DFT results

According to r2SCAN, Ni2Pt3Si3 in Pbam has a total magnetic moment of 0.00 μB per formula unit. According to r2SCAN, Sc2GeSe in P6_3/mmc, #194 has a magnetic moment per formula unit of 0.00 μB. At the r2SCAN level, Fe2Pd8Sb in C2/m shows a total spin moment of 8.15 μB/formula unit. At the PBEsol level, Tl4(CO3)Cl2 in Amm2, #38 shows a magnetic moment of 0.00 μB/formula unit. At the r2SCAN level, LiCa2BC2 in P4/mbm, #127 shows a magnetic moment of 0.05 μB per formula unit. According to PBEsol, FePtPdNi in Pmmm, #47 has a net moment of 4.70 μB/formula unit. According to r2SCAN+rVV10, Hf5Co4Te2 in I4/mmm, #139 (remark: the magnetic order is undecided) has a net magnetic moment of 4.61 μB per formula unit. At the HSEsol level, C14 Laves phase TaFe2 shows a total magnetization of 4.84 μB per formula unit. At the r2SCAN+rVV10 level, KAcTe2 in Fm-3m, #225 shows a magnetic moment per formula unit of 0.00 μB. According to r2SCAN+U, NiSb2F8 in C2/c, #15 has a magnetic moment of 0.00 μB per formula unit. According to r2SCAN, Ti2Mn3CoGa2 in Pn-3m, #224 has a magnetic moment of 6.68 μB/formula unit. At the r2SCAN level, NaV2Se2F in I4mm, #107 shows a net moment of 0.00 μB/formula unit. At the r2SCAN level, ZnAlSbTe in R3m, #160 shows a net magnetic moment of 0.00 μB per formula unit. At the r2SCAN level, Nb2MnB6 in P6/mmm shows a magnetic moment of 0.00 μB per formula unit. At the r2SCAN level, MgTiRhIn in P4mm, #99 shows a net moment per formula unit of 0.00 μB. At the r2SCAN level, Cu3AlO6 in Pmma shows a total magnetic moment per formula unit of 1.18 Bohr magnetons. At the r2SCAN level, Cr5Al2C3 in R-3m shows a net moment per formula unit of 0.00 μB. According to r2SCAN+rVV10, SnWO4 in P2_1/m, #11 has a net moment of 0.00 μB/formula unit. At the PBE level, CaHf2SnO6 in Pmn2_1, #31 shows a net moment per formula unit of 0.00 μB. According to r2SCAN, SnSb4As3 in P-3m1 has a total magnetic moment per formula unit of 0.00 μB. At the r2SCAN level, Y2PbS in I4_1/amd, #141 shows a total magnetic moment per formula unit of 0.00 μB. At the r2SCAN level, Ag3Au7 in C2/m shows a total magnetization of 0.00 μB per formula unit. According to WC, B2 TiCo in Pm-3m (remark: doubtful: the cell isn't fully relaxed) has a net magnetic moment of 0.00 μB/formula unit. According to HSE06, TlCu3O2 in P-3m1, #164 has a total magnetic moment per formula unit of 0.00 Bohr magnetons. At the PBE+U level, KFeAs3O9 in R3, #146 (remark: another spin order may be lower) shows a net magnetic moment of 4.00 μB/formula unit. At the PBE level, α-MnS in Fm-3m (remark: not the ground state) shows a net moment per formula unit of 4.40 μB. At the PBEsol level, Co21B6Sn2 in Fm-3m shows a total magnetization of 19.26 μB per formula unit. At the r2SCAN level, Rb2NiF6 in Fm-3m shows a net moment of 0.00 μB/formula unit. According to PBE+U, CrNiO3 in R-3, #148 (remark: other calculations of this phase find no net moment) has a total spin moment per formula unit of 4.0 μB. According to AM05, Fe2Pt3Ni in P4/mmm, #123 has a total magnetic moment of 7.48 μB/formula unit. According to optB86b-vdW, Hf3Te2 in I4/mmm has a magnetic moment per formula unit of 0.00 μB. According to r2SCAN, RbCo5S8 in C2/m, #12 has a magnetic moment of 0.00 μB per formula unit.